Crystal  Space group  Method  Result
CaIn2S4  Cccm  r2SCAN  rms displacement at 298 K (S, a) 0.107 Å; rms displacement at 298 K (S, b) 0.123 Å; rms displacement at 298 K (S, c) 0.110 Å
Sr₃GeO  Pnma, #62  r²SCAN+rVV10  rms displacement at 298 K (O, a) 0.091 Å; rms displacement at 298 K (O, b) 0.091 Å; rms displacement at 298 K (O, c) 0.091 Å